Computed values

[PBE0] baddeleyite-type hafnium(IV) oxide, S_O-W_Hf (remark: some electrons of S_O–W_Hf(-3) may be the host's own; some electrons of W_Hf(-3) may be the host's own; a level of S_O–W_Hf may be missing): pairing energy ((S_O–W_Hf)³⁻ formed from S_O⁰ + W_Hf³⁻, energy cost of separating the pair) = 1.40 eV